Computed values

- PuK2CsF6 in R3: r2SCAN meta-GGA energy above the ground-state hull 47 meV/atom, crystal binding energy relative to isolated atoms 4.49 eV/atom, mass density 4.25 g/cc, E_form (SOC) -3.385 eV/atom
- Cu3La8O16 in P-1: r2SCAN meta-GGA energy above the ground-state hull 45 meV/atom, crystal binding energy relative to isolated atoms 6.19 eV/atom, mass density 7.02 g/cc
- rubidium germanium iodide in Pnma: r²SCAN+rVV10 energy above the ground-state hull 0.0 meV/atom, crystal binding energy relative to isolated atoms 2.74 eV/atom, mass density 4.71 g/cc, E_form (SOC) -0.877 eV/atom
- SnY12Si4S28 in P1: r2SCAN meta-GGA energy above the ground-state hull 5 meV/atom, crystal binding energy relative to isolated atoms 5.26 eV/atom, mass density 3.79 g/cc, E_form (SOC) -1.839 eV/atom